PET-OMAD-S (machine-learned potential) predicts that Cd<sub>3</sub>SnS<sub>3</sub>Te (No. 38) has an E<sub>form</sub> of -0.4 eV atom⁻¹.

r²SCAN gives BaRhGa<sub>6</sub> (No. 123) an E<sub>form</sub> of -0.5 eV atom⁻¹.

r²SCAN gives AuAl (No. 62) an E<sub>form</sub> of -0.4 eV atom⁻¹. When AuAl (phase not stated) is measured, the formation enthalpy is -18.5 kcal/mol (298 K).

r²SCAN+D4 gives Hg2GeI6 (P-3m1) an E<sub>form</sub> of -0.3 eV atom⁻¹.

r²SCAN+D3(BJ) predicts that Ag2Pd2Al3 (Imm2) has an E<sub>form</sub> of -0.4 eV atom⁻¹.

r²SCAN+U+rVV10 predicts that RbFe<sub>2</sub>AuI<sub>8</sub> (No. 12) has an E<sub>form</sub> of -0.4 eV atom⁻¹.

r²SCAN predicts that La2RuCuC (P4/mmm) has an E<sub>form</sub> of -0.2 eV atom⁻¹.

MACE-MPA-0 (machine-learned potential) predicts that HfNb<sub>4</sub> (No. 12) has an E<sub>form</sub> of 0.0 eV atom⁻¹.

r²SCAN+D3(BJ)-ATM+SOC predicts that InGa<sub>3</sub>Al<sub>3</sub>P<sub>7</sub> (No. 160) (remark: doubtful: it includes the strain energy of another functional's geometry) has an E<sub>form</sub> of -0.6 eV atom⁻¹.

PET-OMAD-S (machine-learned potential) predicts that TaRhAl5 (P4/mmm) has an E<sub>form</sub> of -0.4 eV atom⁻¹.

r²SCAN gives ZrTiN (No. 12) an E<sub>form</sub> of -1.4 eV atom⁻¹.

HSE06 predicts that LiBaP (P4/nmm) has an E<sub>form</sub> of -1.0 eV atom⁻¹.

r²SCAN predicts that Sc4SnSbO (Cmcm) has an E<sub>form</sub> of -1.5 eV atom⁻¹.

vdW-DF-C09 predicts that Mo<sub>3</sub>Pt<sub>2</sub> (No. 194) (remark: doubtful: it includes the strain energy of another functional's geometry) has an E<sub>form</sub> of 0.6 eV atom⁻¹.

r²SCAN gives ScZr<sub>29</sub>In<sub>5</sub>CBi<sub>18</sub> (No. 149) an E<sub>form</sub> of -0.5 eV atom⁻¹.

r²SCAN+rVV10 gives ZnPdF<sub>6</sub> (No. 148) an E<sub>form</sub> of -1.9 eV atom⁻¹.

r²SCAN+rVV10 gives a random solid solution of Sn<sub>0.619</sub>Nb<sub>0.381</sub>Se<sub>2</sub> (No. 164) an E<sub>form</sub> of -0.6 eV atom⁻¹.

r²SCAN gives Sc<sub>3</sub>HfTi<sub>2</sub>N<sub>6</sub> (No. 12) an E<sub>form</sub> of -2.1 eV atom⁻¹.

PBEsol predicts that ScFe<sub>4</sub>Au (No. 216) has an E<sub>form</sub> of -0.2 eV atom⁻¹.

r²SCAN+rVV10 predicts that Sc3BiSb2 (C2/c) has an E<sub>form</sub> of -1.0 eV atom⁻¹.

r²SCAN gives Zr3Ti (Pm-3m) an E<sub>form</sub> of 0.1 eV atom⁻¹.

PBEsol+D3(BJ) predicts that Be4ZnCdSe6 (P1) has an E<sub>form</sub> of -0.7 eV atom⁻¹.

r²SCAN gives ordered In<sub>0.5</sub>Ga<sub>0.5</sub>Sb (No. 8) an E<sub>form</sub> of -0.2 eV atom⁻¹.

LDA gives FeGeO<sub>3</sub> (iron metagermanate) (No. 51) (remark: doubtful: it includes the strain energy of another functional's geometry) an E<sub>form</sub> of -1.5 eV atom⁻¹.